First-principles data

Formula & Symmetry & Case & Functional & Remark & Result \\
\hline
Ca$_{2}$CuZn intermetallic & P4/mmm & - & r2SCAN & - & EFG V$_{zz}$ (Ca) 0.13 ×10²¹ V/m²; Ca-site field-gradient asymmetry parameter 0.32; modulus of the calcium nuclear quadrupole coupling e²Qq/h 0.130 MHz; highest pure quadrupole resonance frequency of calcium 0.028 MHz; EFG V$_{zz}$ (Cu) 0.86 ×10²¹ V/m²; Cu-site field-gradient asymmetry parameter 0.00 \\
CoCu$_{2}$Al$_{3}$ intermetallic & P3m1 & - & PBEsol & - & DOS near E$_{F}$ (about ±0.2 eV) 0.482 states/eV per atom; degree of spin polarisation around E$_{F}$ -8.04 %; VRH shear modulus G 57.85 GPa; VRH-averaged elastic modulus E 151.0 GPa; elastic tensor component C$_{11}$ 200.1 GPa; elastic tensor component C$_{12}$ 96.30 GPa \\
strontium tantalum nitride (Sr$_{3}$TaN$_{3}$) & P6$_{3}$/m & - & r2SCAN & - & modulus of the tantalum nuclear quadrupole coupling e²Qq/h 5918 MHz; highest pure quadrupole resonance frequency of tantalum 1268 MHz; EFG V$_{zz}$ (N) -3.31 ×10²¹ V/m²; N-site field-gradient asymmetry parameter 0.94; modulus of the nitrogen nuclear quadrupole coupling e²Qq/h 1.64 MHz; highest pure quadrupole resonance frequency of nitrogen 1.61 MHz \\
K2TeI6 & Fm-3m & - & PET-MAD-S 1.6 (machine-learned potential) & - & VRH shear modulus G 4.09 GPa; VRH-averaged elastic modulus E 10.91 GPa; elastic tensor component C$_{11}$ 14.65 GPa; elastic tensor component C$_{12}$ 9.05 GPa; elastic tensor component C$_{44}$ 5.27 GPa; Voigt-Reuss-Hill Poisson ratio ν$_{VRH}$ 0.334 \\
AsBa$_{4}$BrClRh & P2/m & ε_[010] = +1%, uniaxial & r2SCAN & doubtful & direction-averaged optical dielectric constant 6.399; polarization-averaged long-wavelength refractive index 2.530 \\
strontium copper telluride (SrCu$_{2}$Te$_{2}$) & P$\bar{3}$m1 & - & r2SCAN+rVV10 shifted to the HSE06 gap & - & refractive index extrapolated to infinite wavelength 2.87; high-frequency dielectric constant ε$_{∞}$ 8.26; index of refraction n for 589 nm light 3.28; long-wavelength Δn 0.007; double refraction for 589 nm light 0.011; direct optical absorption onset E$_{onset}$ at 1 μm⁻¹ 2.31 eV \\
Zr$_{4}$NbZn$_{5}$ intermetallic & P4/mmm & - & r2SCAN & - & partial DOS of Zr 4d states at E$_{F}$ per eV and Zr atom 0.41; partial DOS of Nb 4d states at E$_{F}$ per eV and Nb atom 0.61; partial DOS of Zn 3d states at E$_{F}$ per eV and Zn atom 0.005 \\
MgNiO2 & P4/mmm & (110) surface & r2SCAN+U & - & surface ionization potential 5.09 eV \\
strontium zinc oxide (SrZnO$_{2}$) & Pnma & - & a thermal average over PBEsol's bands (fitted to HSE06's) & - & electron conductivity effective mass (HSE06) 0.357 m₀ \\
film of a-Si$_{0.9}$Al$_{0.1}$O$_{1.67}$N$_{0.19}$ on indium phosphide & - & - & dielectric-dependent PBE0 & a learned potential made the glass; this method failed its lab check & calculated E$_{g}$ of the dielectric 8.093 eV \\
palladium gallium germanide (Pd$_{7}$GaGe$_{2}$) & I4/mmm & - & r2SCAN & - & ε$_{2}$^inter(0.5 eV) 102; ε$_{2}$^inter(0.75 eV) 37; ε$_{2}$^inter(1 eV) 28; ε$_{2}$^inter(1.25 eV) 31; ε$_{2}$^inter(1.5 eV) 31; ε$_{2}$^inter(2 eV) 19 \\
Y$_{2}$Pt$_{3}$ZnAl$_{4}$ intermetallic & P$\bar{4}$m2 & - & r2SCAN & - & DOS at E$_{F}$ 0.58 per eV per atom \\
sodium thallium bromide (NaTlBr$_{4}$) & P2$_{1}$2$_{1}$2$_{1}$ & (011) surface plane & r2SCAN+rVV10 & perhaps lowered by a distortion & specific surface energy 0.20 J m-2 \\
cesium mercury tin bromide (Cs$_{3}$Hg$_{2}$SnBr$_{9}$) & P$\bar{3}$m1 & - & r2SCAN+rVV10 & - & E$_{f}$ -1.25 eV atom⁻¹ \\
Ga4Sb3P & P-43m & -4.5% uniaxial strain along [111], other dimensions held & r2SCAN & - & mean NN distance 2.459 Å; shortest center-to-vertex distance in the Sb coordination polyhedron 2.567 Å; longest Sb–X distance (X = first-shell neighbor) 2.609 Å \\
As$_{5}$In$_{6}$P & P$\bar{4}$m2 & - & r2SCAN & - & D$_{calc}$ 5.406 g/cm³; mean NN distance 2.626 Å; lattice parameter a 4.298 Å; unit cell dimension c 18.20 Å; average of the 4 shortest interatomic distances from the In site 2.630 Å \\